Computed values

Within vdW-DF3-opt2, spinel MnFe2O4 (Fd-3m) is found to have a total magnetic moment of 5.00 μB/formula unit.
Within r²SCAN+rVV10, LaAgSb2O5 (P-1) is found to have a total spin moment of 0.00 μB per formula unit.
FeP2O7 (C2) was studied in r²SCAN+U, where its net magnetic moment per f.u. equals 4.0 μ_B.
Ca2Fe9Al8 (R-3m) was studied in r2SCAN, where its magnetic moment equals 0.00 μB/formula unit.
Within r2SCAN, K3CdB5O10 (P21/c) is found to have a net magnetic moment of 0.00 μB/formula unit.
Within TASK, Co3Si (Fm-3m) is found to have a net moment per formula unit of 4.73 μB.
Within r2SCAN, FeMn (Pm-3m) (remark: other calculations of this phase find no net moment) is found to have a total magnetic moment per formula unit of 3.03 μB.
Within r2SCAN, PdCd (P63/mmc) is found to have a magnetic moment of 0.00 μB per formula unit.
Gd3CoSn (Pm-3m) was studied in PBEsol+SOC (remark: another spin order may be lower), where its magnetic moment per formula unit equals 21.40 μB.
Within r2SCAN, Ba2Au7Ga12 (P-3) is found to have a total spin moment of 0.00 μB per formula unit.
Within HSE06, KCuO (I4/mmm) is found to have a net magnetic moment of 0.00 μB per formula unit.
Mg2Co2OF6 (Fd-3m) was studied in PBE+U, where its net magnetic moment equals 0.00 μB/formula unit.
PbTi2O6 (C2/m) was studied in r2SCAN, where its magnetic moment equals 0.00 μB per formula unit.
Within WC, CoPt (Pm-3m) (remark: another spin order may be lower) is found to have a magnetic moment per formula unit of 2.25 μB.
HgIn15O24 (P-1) was studied in r2SCAN (remark: the magnetic order is undecided), where its net magnetic moment per f.u. equals 1.00 μ_B.
Within r2SCAN, ScCuSi2 (P4/nmm) is found to have a total magnetic moment of 0.00 μB/formula unit.
Within r2SCAN, KBaTl4 (P-6m2) is found to have a net moment of 0.00 μB/formula unit.
Within HSE06, Co6AlGaSi4 (P6/mmm) (remark: doubtful; another spin order may be lower) is found to have a total moment μ_tot of 2.81 μB per formula unit.
Within PBEsol+SOC, URh2Si2 (Fmmm) is found to have a net magnetic moment of 0.00 μB per formula unit.
Ti2V2Rh (I4/mmm) was studied in r2SCAN, where its total magnetic moment per formula unit equals 0.00 μB.
LuNiSn4 (Cmmm) was studied in PBE, where its magnetic moment equals 0.00 μB/formula unit.
Within r2SCAN, Gd3ZrO (P-4m2) is found to have a net moment per formula unit of 0.00 μB.
SrAg2Br4 (C2/m) was studied in HSEsol, where its net moment equals 0.00 μB/formula unit.
Lu2OBrCl5 (Cm) was studied in rev-vdW-DF2, where its total magnetic moment per formula unit equals 0.00 μB.
Within r2SCAN, Ca2Pd3Al (R-3m) is found to have a magnetic moment of 0.00 μB per formula unit.
Within r²SCAN+U+rVV10, MoSeF7 (P-1) is found to have a total magnetic moment of 0.00 μB per formula unit.
Within r2SCAN, V2In3O9 (P21) (remark: another spin order may be lower) is found to have a net magnetic moment of 1.01 μB per formula unit.
Within PBE, TiNiSi-type MnCoSi is found to have a total moment μ_tot of 3.46 μB per formula unit.
Sr2B (I4/mmm) was studied in r2SCAN (remark: the magnetic order is undecided), where its magnetic moment equals 0.07 μB per formula unit.
Within PBEsol, La2DyAg (I4/mmm) (remark: another spin order may be lower) is found to have a total spin moment of 4.74 μB/formula unit.
VCr3Fe5 (Imm2) was studied in PBEsol (remark: another spin order may be lower), where its total moment μ_tot equals 8.58 μB per formula unit.
PdB (P2/m) was studied in r2SCAN, where its net magnetic moment equals 0.00 μB/formula unit.